DFT results

## monoclinic Ni3Pt11 [#10]
r²SCAN results
unit-cell volume (Z = 1): 203.8 Å³
volume per atom: 14.56 Å³

## trigonal AlPSiS [#156]
PET-OMAD-S+D3(BJ) (machine-learned potential) results
cell volume (Z = 1): 77.79 Å³